Calculated properties

RbCrCl3 in P4/mbm / constrained RPA (on PBEsol's bands without spin) / U_cRPA (frontier d bands) 4.5 eV / JH (cRPA, frontier d bands) 0.45 eV / cRPA U/W ratio of the frontier d bands 1.58 / energy cost of moving an electron between two ions divided by the hopping broadening of its orbitals 1.43